Simulation summary

Mn2Ru3Pt2Ni3 [P4/mmm] by PBEsol => formation energy 0.07 eV/atom
ScAuGe [P6$_3$mc], (10$\bar{1}$2)-oriented surface by r2SCAN+rVV10 => E$_{surf}$ 1.48 J/m^2
Zr2Pd2Au [Cmcm] by r²SCAN => absorptive part ε$_2$ of the interband dielectric function averaged from 800 to 2500 nm 33
L12 Pt$_3$Sn [Pm$\bar{3}$m], Ga$_\text{Sn}$ center, substitution level 1/8 by SG4 => N(E) within ~0.4 eV of E$_F$ 0.378 states/eV per atom
Re$_2$Al [I4/mmm] by rSCAN (remark: doubtful) => average Fermi velocity 4.874 10⁵ m/s
rhombohedral barium metatitanate [R3m], at a pressure of 16 GPa by PBEsol => volume strain ε$_V$ -8.411 %
MgMn2SnO6 [R3], at 600 K by r2SCAN+U => lattice heat conductivity 3.8 W m⁻¹ K⁻¹, isotope-pure lattice thermal conductivity (LTC) 3.8 W m⁻¹ K⁻¹, lattice thermal conductivity κ$_L$ for 100 nm grains 2.8 W m⁻¹ K⁻¹, lattice component of thermal diffusivity 1.1 mm²/s, C$_V$ per unit volume 3.55 MJ/(m³ K), heat-capacity-weighted phonon–phonon linewidth in per cent of frequency 3.4
CaPdF$_5$ [Immm] by r²SCAN => volume 15.6 A^3/atom
AcSF [P4/nmm], Vac$_\text{F}$ center by r2SCAN with HSE06 band edges => emission FWHM at 300 K for hole capture in charge state 0 0.45 eV
Ca$_3$SiN$_3$F [C2/c] by r²SCAN => avg. Bader charge (Ca) 1.50 e, avg. Bader charge (Si) 3.13 e, avg. Bader charge (N) -2.25 e, avg. Bader charge (F) -0.89 e
Nd3NiAlS7 [P63], at 600 K by r²SCAN => force from third-order IFCs as % of that from second-order IFCs at classical thermal displacements 25, 100 × τ$_{4ph}$⁻¹/τ$_{total}$⁻¹ for heat-carrying modes 8, 100 × κ$_C$/(κ$_P$ + κ$_C$) 26
Tl$_2$UO$_2$S$_2$ [C2/m] by r2SCAN shifted to the HSE06 gap + spin-orbit coupling => theoretical absorption edge offset above E$_g$ 0.51 eV, direct absorption onset at α = 10 μm⁻¹ 2.45 eV, linear absorption coefficient (direct transitions, 589 nm) 1.7 per μm, maximum theoretical PV efficiency for a 0.5-micrometer-thick absorber (direct absorption only) 15.3 %
AgTaTeO$_6$ [P$\bar{3}$1c], 300 K by r²SCAN => frequency at 50% cumulative lattice thermal conductivity for 100 nm grains 62 cm^-1, frequency at 90% cumulative lattice thermal conductivity for 100 nm grains 255 cm^-1
OsSb2 [Pnnm] by r²SCAN => theoretical E$_g$^dir (with SOC) 0.90 eV
Sr3MoO6 [P21/c], holes by r2SCAN + spin-orbit coupling (remark: The holes are so heavy that they may hop rather than move in bands, which the calculation assumes) => peak relaxation-time-normalized power factor at 300 K 15 ×10¹⁰ W/(m K² s), peak relaxation-time-normalized power factor at 600 K 16 ×10¹⁰ W/(m K² s), peak relaxation-time-normalized power factor at 900 K 16 ×10¹⁰ W/(m K² s)
RbIO4 [I41/a], interstitial H, in equilibrium with the phases into which the crystal would decompose by r2SCAN with HSE06 band edges => formation energy (E$_F$ = E$_g$/2) 0.66 eV